DFT results

NbSi2 on top of 6H-SiC(000-1) by r²SCAN with HSE06 band edges (remark: this method failed its lab check) -> electron barrier 0.97 eV, hole barrier 1.94 eV